DFT results

NaTlCdTe2 (C2/m) by r2SCAN+rVV10 -> theoretical smallest same-k valence-to-conduction gap with SOC 1.22 eV
SbNSe (P21/c) by r2SCAN+rVV10 -> theoretical smallest same-k valence-to-conduction gap with SOC 1.67 eV
LaInPo2 (Amm2) by r2SCAN+rVV10 -> theoretical smallest same-k valence-to-conduction gap with SOC 0.21 eV
KNaPb2F6 (P21/c) by r2SCAN -> theoretical smallest same-k valence-to-conduction gap with SOC 3.90 eV